[r2SCAN meta-GGA] Mg2CdZnS4 in I-42m: unit-cell volume = 359.5 Å³, number of atoms in the cell = 16
[HSEsol] Al3B2P3As2 in R3m: unit-cell volume (hexagonal axes) = 523.1 Å³, number of formula units Z = 3
[GGA-PBEsol] PdCd in P-6m2: unit-cell volume = 33.28 Å³, number of formula units Z = 1
[r2SCAN meta-GGA] Cs2Au2Se3S in Amm2: unit-cell volume = 512.5 Å³, number of atoms in the cell = 16
[MACE-MPA-0 (machine-learned potential)] Pb3S2Te in C2/c, No. 15: unit-cell volume (Z = 4) = 721.3 Å³
[HSE06 hybrid DFT] CuNb2S5O in P1, No. 1: unit-cell volume = 194.0 Å³, number of atoms in the cell = 9, volume per atom = 21.55 Å³
[r²SCAN+U] Mo2O5 in C2/c: unit-cell volume = 430.9 Å³, number of atoms in the cell = 28
[rev-vdW-DF2] Zn4Se3Te in Cm: unit-cell volume (16 atoms) = 398.4 Å³, volume per atom = 24.90 Å³
[r2SCAN meta-GGA] K2ThTe3 in C2/m, No. 12: unit-cell volume (Z = 4) = 947.8 Å³
[MACE-MPA-0 (machine-learned potential)] Cu4AuSn in C2, No. 5: unit-cell volume = 176.3 Å³, number of atoms in the cell = 12, volume per atom = 14.69 Å³
[vdW-DF3-opt2] geikielite (MgTiO3) in R-3, No. 148: unit-cell volume (hexagonal axes, 30 atoms) = 308.7 Å³
[HSEsol] scheelite SrWO4 in I41/a, No. 88: unit-cell volume (24 atoms) = 341.8 Å³